Li2BaCd2Ge2 (R-3m) / r2SCAN / ⟨q_Bader⟩(Li): 0.86 e / ⟨q_Bader⟩(Ba): 1.28 e / ⟨q_Bader⟩(Cd): -0.26 e / ⟨q_Bader⟩(Ge): -1.25 e
BaGd2Si2S8 (Cc) / r2SCAN / ⟨q_Bader⟩(Ba): 1.54 e / ⟨q_Bader⟩(Gd): 2.00 e / ⟨q_Bader⟩(Si): 2.71 e / ⟨q_Bader⟩(S): -1.37 e
Mo2CoPt (Pmmm) / r2SCAN / ⟨q_Bader⟩(Mo): 0.60 e / ⟨q_Bader⟩(Co): -0.16 e / ⟨q_Bader⟩(Pt): -1.05 e
CdNpBr6 (C2/m) / r2SCAN+rVV10 / ⟨q_Bader⟩(Cd): 1.10 e / ⟨q_Bader⟩(Np): 2.14 e / ⟨q_Bader⟩(Br): -0.54 e
hexagonal SrSb (P-62m) / r2SCAN+rVV10 / ⟨q_Bader⟩(Sr): 1.41 e / ⟨q_Bader⟩(Sb): -1.41 e
monoclinic Y2MnSn2 (C2/m) / r2SCAN / ⟨q_Bader⟩(Y): 1.55 e / ⟨q_Bader⟩(Mn): -0.04 e / ⟨q_Bader⟩(Sn): -1.53 e
tetragonal Sr2Ir4ZnGa3 (P-4m2) / r2SCAN / ⟨q_Bader⟩(Sr): 1.42 e / ⟨q_Bader⟩(Ir): -1.15 e / ⟨q_Bader⟩(Zn): 0.34 e / ⟨q_Bader⟩(Ga): 0.47 e
SmP3O9 (C2221) / r2SCAN / ⟨q_Bader⟩(Sm): 2.40 e / ⟨q_Bader⟩(P): 3.90 e / ⟨q_Bader⟩(O): -1.57 e
ScPdPtAl (F-43m) / r2SCAN / ⟨q_Bader⟩(Sc): 1.66 e / ⟨q_Bader⟩(Pd): -1.14 e / ⟨q_Bader⟩(Pt): -2.12 e / ⟨q_Bader⟩(Al): 1.60 e
monoclinic Ag6TeS2 (C2/c) / r2SCAN / ⟨q_Bader⟩(Ag): 0.29 e / ⟨q_Bader⟩(Te): -0.28 e / ⟨q_Bader⟩(S): -0.72 e
CaAuIn3 (P21/m) / r2SCAN / ⟨q_Bader⟩(Ca): 1.43 e / ⟨q_Bader⟩(Au): -1.26 e / ⟨q_Bader⟩(In): -0.05 e
trigonal Ag2CrO2 (P-3m1) / r2SCAN+U / ⟨q_Bader⟩(Ag): 0.25 e / ⟨q_Bader⟩(Cr): 1.88 e / ⟨q_Bader⟩(O): -1.19 e
monoclinic NaBrO2 (P2_1/c) / r2SCAN / ⟨q_Bader⟩(Na): 0.89 e / ⟨q_Bader⟩(Br): 1.08 e / ⟨q_Bader⟩(O): -0.99 e
Ta5Rh4Ir (P4/mmm) / r2SCAN / ⟨q_Bader⟩(Ta): 1.13 e / ⟨q_Bader⟩(Rh): -1.09 e / ⟨q_Bader⟩(Ir): -1.30 e
tetragonal LaPoCl (P4/nmm) / r2SCAN+rVV10 / ⟨q_Bader⟩(La): 1.82 e / ⟨q_Bader⟩(Po): -1.05 e / ⟨q_Bader⟩(Cl): -0.78 e
LaYUO6 (P-31c) / r2SCAN / ⟨q_Bader⟩(La): 2.26 e / ⟨q_Bader⟩(Y): 2.23 e / ⟨q_Bader⟩(U): 2.96 e / ⟨q_Bader⟩(O): -1.24 e
monoclinic Zr2Co (C2/m) / r2SCAN / ⟨q_Bader⟩(Zr): 0.88 e / ⟨q_Bader⟩(Co): -1.76 e
monoclinic C16H19OP (Pc) / r2SCAN+rVV10 / ⟨q_Bader⟩(C): -0.16 e / ⟨q_Bader⟩(H): 0.04 e / ⟨q_Bader⟩(P): 3.20 e / ⟨q_Bader⟩(O): -1.52 e
trigonal Ta3SeBr7 (P3m1) / r2SCAN+rVV10 / ⟨q_Bader⟩(Ta): 1.54 e / ⟨q_Bader⟩(Se): -0.73 e / ⟨q_Bader⟩(Br): -0.55 e
rhombohedral Pb2ZrTiO6 (R3) / r2SCAN / ⟨q_Bader⟩(Pb): 1.40 e / ⟨q_Bader⟩(Zr): 2.65 e / ⟨q_Bader⟩(Ti): 2.31 e / ⟨q_Bader⟩(O): -1.29 e
Y3Au5Al6 (Pmmn) / r2SCAN / ⟨q_Bader⟩(Y): 1.72 e / ⟨q_Bader⟩(Au): -2.81 e / ⟨q_Bader⟩(Al): 1.48 e
orthorhombic La6Au5Ge (Immm) / r2SCAN / ⟨q_Bader⟩(La): 1.48 e / ⟨q_Bader⟩(Au): -1.44 e / ⟨q_Bader⟩(Ge): -1.63 e
monoclinic CrP4O11 (P2_1/c) / r2SCAN+U / ⟨q_Bader⟩(Cr): 1.61 e / ⟨q_Bader⟩(P): 3.88 e / ⟨q_Bader⟩(O): -1.56 e
triclinic Na2Mg5(PO4)4 (P-1) / r2SCAN / ⟨q_Bader⟩(Na): 0.90 e / ⟨q_Bader⟩(Mg): 1.78 e / ⟨q_Bader⟩(P): 3.89 e / ⟨q_Bader⟩(O): -1.64 e